Ba₈NiIn₂ in C2/m, monoclinic by DFT-r2SCAN -> electric field gradient V_zz at In 12.2 ×10²¹ V/m², quadrupole asymmetry parameter for indium 0.22, abs(C_Q) for In 228 MHz, highest zero-field quadrupole resonance frequency of the In nuclei 37.9 MHz
Fe2CoAl4 in I4/mmm by DFT-r2SCAN -> rigidity modulus 79 GPa, Young's modulus 193 GPa
La₄Y₃MgTe₈ in R-3m, rhombohedral by r2SCAN+rVV10 -> formation energy -1.6 eV/atom
NaAg₂PO₄ in I-42m, tetragonal by DFT-HSE06 -> computed E_g (direct) 3.06 eV, computed E_g^SOC 1.88 eV
RbAuO₂ in Cmcm, orthorhombic, electrons by r2SCAN + spin-orbit coupling -> Seebeck coefficient S at T = 900 K and doping concentration 1e+18 cm⁻³ -802 μV K⁻¹, Seebeck coefficient S at T = 900 K and doping concentration 1e+19 cm⁻³ -603 μV K⁻¹, Seebeck coefficient S at T = 900 K and doping concentration 1e+20 cm⁻³ -406 μV K⁻¹, Seebeck coefficient S at T = 900 K and doping concentration 1e+21 cm⁻³ -215 μV K⁻¹
Sc₄SiSe₃ in I4/mmm, tetragonal, uniaxial [100] strain of +2%, laterally clamped by DFT-PBEsol -> lowest ω_opt(Γ) (< 0 if imaginary) 92.43 cm^-1
MgCoO₃ in Pnma, orthorhombic by r2SCAN+U -> effective DOS N_v (T = 300 K) 1.4e+20 cm⁻³, spacing between the uppermost valence band and the next one of like spin 0.00 eV, ΔE to VB top of opposite spin 0.28 eV
antiperovskite Mg₃SbN, 121Sb Mössbauer spectrum by DFT-r2SCAN -> Sb isomer shift relative to InSb 1.64 mm/s, antimony nuclear quadrupole coupling e²Qq 0.00 mm/s